{"compound": "Fe3Ni4Al", "space_group": "I4/mmm", "method": "r²SCAN with spin-orbit coupling, self-consistent", "MAE per unit volume K in r2SCAN with self-consistent spin-orbit coupling [MJ/m³]": -0.75, "MAE per magnetic atom (r2SCAN, self-consistent) [meV]": -0.061}